crystal	symmetry	system	functional	remark	result
C15H10F3NO2	P21	-	r2SCAN+rVV10	-	electron effective mass mn* (density of states) 8.5 m_0; effective density of states in the conduction band at 300 K 6.2e+20 per cm³; ΔE to next CB 0.00 eV; hole effective mass 2.7 m_0; valence-band density-of-states effective mass 3.8 m_0; effective density of states in the valence band at 300 K 1.8e+20 per cm³
Rb₂NpSi₃O₉	P6₃/m	-	r2SCAN+U	-	calculated smallest direct gap 2.91 eV; calculated band-gap energy (incl. SOC) 2.73 eV
CsDyS₄	P4/nbm	Hᵢ	DD-RSH-CAM	4f levels left out	(+/-) transition level above the valence band 0.76 eV; (+/-) transition level below the conduction band 1.77 eV
SrLa₂IrO₆	P2₁/c	-	r2SCAN	-	valence-band hole effective mass at an angle of 23° to the reciprocal axis a* 3.5 m_0; effective hole mass parallel to b 8.1 m_0; effective hole mass along a direction tilted 23° from the c axis 17 m_0
Sr₄PI₅	C2/m	-	HSE06	-	calculated VBM–CBM gap 2.76 eV
KNa₂CuO₂	I4mm	-	r2SCAN	-	splitting of the top two valence bands 0.00 eV
Sr₁₁In₃Al₄	Fm3̄m	V_Al (q = 0), Al-rich	r2SCAN	-	formation energy without structural relaxation 1.43 eV; variation of the total magnetic moment 1.3 μ_B
RuPtAl₂	P4/mmm	-	r2SCAN	-	unscreened Drude plasma energy 4.98 eV; minimum unscreened ħω_p over polarizations 4.85 eV; solar absorptance of an opaque sample 49 %; visible light transmittance of a 10 nm film 27 %; average interband ε₂ between 800 and 2500 nm 15
BaLaCuSi₃	Fmmm	-	r2SCAN	-	Vzz at the Ba nucleus 7.38 ×10²¹ V/m²; barium electric field gradient (EFG) asymmetry parameter 0.43; magnitude of CQ(Ba) 42.1 MHz; highest nuclear quadrupole resonance frequency of barium 21.7 MHz; Vzz at the La nucleus 1.65 ×10²¹ V/m²; lanthanum electric field gradient (EFG) asymmetry parameter 0.96
Sr₄CuAuSb₂	P4/mmm	-	PBEsol+D3(BJ)	-	formation energy -0.74 eV per atom
LuScIn₂N₄	I4/mmm	at 8 GPa	HSE06	-	volume 12.0 Å³/atom
CaCo5	P6/mmm	+3.6% shear strain between [11-20] and [1-100]	PBEsol+DMFT	-	largest lasting magnetic moment of any d shell in the paramagnetic regime 0.927 μ_B; largest instantaneous d-shell moment m_inst 1.603 μ_B; ratio of the quasiparticle effective mass to the band mass 2.626